When AsCa4OP (space group I4mm) is calculated with DFT (r2SCAN), the effective mass of electrons is 0.33 m_e.
We ran DFT (r2SCAN) on Ca2RuSbO6 (space group P21/c) and found that its average Ca Bader charge is 1.60 e, its average Ru Bader charge is 1.56 e, its average Sb Bader charge is 2.98 e and its average O Bader charge is -1.29 e.
When ordered AlP0.5Sb0.5 (space group R3m) (+2.25% uniaxial strain along [0001]) is calculated with optB88-vdW, the calculated VBM–CBM gap is 0.41 eV.
We ran DFT (r2SCAN) on Cl6InLiMg (space group P-31c) and found that its cell volume per atom is 22.8 Å³ per atom.
When CoO4S (space group F-43m) is calculated with r2SCAN+U, the valence-band separation Ev1 − Ev2 within the VBM spin channel is 0.20 eV.
When As6Y5Zr (space group C2/m) is calculated with DFT (r2SCAN), the Y-4d N(EF) per eV per Y atom is 0.23, the Zr-4d N(EF) per eV per Zr atom is 0.53, the As-4s N(EF) per eV per As atom is 0.001 and the As-4p N(EF) per eV per As atom is 0.066.
We ran DFT (r2SCAN) on B2Ba2ClO6Yb (space group P2_1/m) and found that its effective hole mass parallel to b is 3.0 m_e and its mh at 3° to [100] is 7.7 m_e.
When oxygen substituting for phosphorus in chalcopyrite MgP2Sn is calculated with r2SCAN with HSE06 band edges, the PL band width W(300 K) for hole capture by the -1 state is 0.34 eV.
We ran DFT (r2SCAN) on AmBa2O6Zr (space group P4/mmm) and found that its E_hull is 37 meV per atom, its cohesive energy per atom is 6.21 eV atom⁻¹, its crystal density is 7.35 g/cm^3 and its E_form (SOC) is -3.344 eV atom⁻¹.
When holes in Cr2O8Pt (space group C2/m) is calculated with r2SCAN+SOC (remark: The undoped crystal's own electrons and holes change the coefficient by 10 μV/K or more up to 10¹⁹ per cm³ at 900 K, and the second set's often at heavier doping and lower temperature too. Those values, of which some even have their sign reversed, hang on the gap, and on giving electrons and holes the same relaxation time. r2SCAN usually makes a gap too narrow. HSE06 gives these bands a gap of 2.12 eV), the maximum power factor per unit relaxation time (PF/τ) at 300 K is 16 ×10¹⁰ W/(m K² s), the maximum power factor per unit relaxation time (PF/τ) at 600 K is 25 ×10¹⁰ W/(m K² s) and the maximum power factor per unit relaxation time (PF/τ) at 900 K is 26 ×10¹⁰ W/(m K² s).
We ran DFT (r2SCAN) on GaNO2Zn2 (space group Cmc2_1) and found that its crystal density is 5.81 g/cm^3, its decomposition energy (negative if stable) is 18 meV per atom and its cohesive energy per atom is 3.98 eV atom⁻¹.
When amorphous Al0.53P0.26Na0.21O1.55 is calculated with r2SCAN+rVV10 (remark: a learned potential made the glass), the mass per unit volume is 2.661 g/cm^3, the Young's modulus of elasticity is 73.225 GPa, the mean cationic coordination number ⟨CN⟩ is 4.539, the mean bond length ⟨d⟩ is 1.902 Å and the energy of formation from the elements is -2.868 eV atom⁻¹.
We ran r2SCAN+rVV10 on C12H4O2S5 (space group P-1) and found that its number of 2p electrons per carbon atom in filled states is 2.7, its VBM-referenced center of mass of the occupied C 2p partial DOS is -5.77 eV, its number of 1s electrons per hydrogen atom in filled states is 0.7, its VBM-referenced center of mass of the occupied H 1s partial DOS is -7.41 eV, its number of 2p electrons per oxygen atom in filled states is 4.7 and its VBM-referenced center of mass of the occupied O 2p partial DOS is -4.96 eV.
When Pt2SrZn9 (space group I4_1/amd) is calculated with DFT (r2SCAN), the elastic tensor component C11 is 127 GPa, the elastic tensor component C12 is 100 GPa, the elastic tensor component C13 is 61.2 GPa, the elastic tensor component C33 is 176 GPa, the elastic tensor component C44 is 28.6 GPa and the elastic tensor component C66 is 26.2 GPa.
When C6H16F6N2OTi (space group P-1) is calculated with r2SCAN+rVV10, the electron effective mass for density of states calculations is 24 m_e, the effective DOS Nc (T = 300 K) is 3e+21 cm^-3, the energy of the next conduction band above the lowest one is 0.05 eV, the hole density-of-states effective mass is 22 m_e, the effective density of states in the valence band at 300 K is 2.7e+21 cm^-3 and the splitting of the top two valence bands is 0.00 eV.
We ran r2SCAN+U on FeO11P3 (space group C2/c) (at 300 K) and found that its median velocity of phonons carrying heat along the best-conducting direction is 2.4 km s⁻¹ and its median τph (heat carriers, highest-κ direction) is 11 ps.
When Pd8SbTe2 (space group C2/m) is calculated with DFT (r2SCAN), the interband ε2 at 0.5 eV is 45, the interband ε2 at 0.75 eV is 35, the interband ε2 at 1 eV is 29, the interband ε2 at 1.25 eV is 25, the interband ε2 at 1.5 eV is 24 and the interband ε2 at 2 eV is 16.
We ran DFT (r2SCAN) on CuP2YZn (space group P3m1) and found that its E_hull is 0.0 meV per atom, its cohesive energy per atom is 4.17 eV atom⁻¹ and its crystal density is 5.25 g/cm^3.
When amorphous Ge7Sb12Se81 is calculated with r2SCAN+rVV10 (remark: a learned potential made the glass; this method failed its lab check; its conductivities tend to be low), the Allen–Feldman thermal conductivity κAF at T = 600 K is 0.134 W m-1 K-1.
When Au4Ba (space group C2/m) is calculated with DFT (r2SCAN), the interband ε2 at 3 eV is 7.1 and the interband ε2 at 5 eV is 5.6.
When AuBa2Se (space group Pmmn) (at 300 K) is calculated with r2SCAN+rVV10, the third- to second-order force ratio F3/F2 in percent at classical thermal displacements is 23, the 4ph percentage of the scattering rate of heat-carrying modes is 10 and the percent of lattice heat conduction due to interband phonon tunneling is 4.
When Hf3V8W (space group P3m1) is calculated with DFT (r2SCAN), the bulk modulus K is 174 GPa.
When ordered Mg0.25Hg0.25Zn0.25Cd0.25Te (space group Cm) (-1% biaxial strain in the (010) plane) is calculated with DFT-PBEsol, the elastic strain energy is 1.299 meV per atom and the average in-plane stress (tensile positive) is -0.634 GPa.
When Se2SnSr (space group R-3m) is calculated with r2SCAN+rVV10, the dNN(Sn–Se) is 3.05 Å and the dNN(Sr–Se) is 3.10 Å.